Simulation summary

GGA-PBEsol run on delta′-niobium(III) nitride finished: resistivity times mean free path, ρλ (in the basal plane) = 24.13 10⁻¹⁶ Ω m², resistivity times mean free path, ρλ (along c) = 16.18 10⁻¹⁶ Ω m²
r²SCAN run on strontium digermanide [P6/mmm] finished: resistivity times mean free path, ρλ (in the basal plane) = 11.97 10⁻¹⁶ Ω m², resistivity times mean free path, ρλ (along c) = 30.07 10⁻¹⁶ Ω m²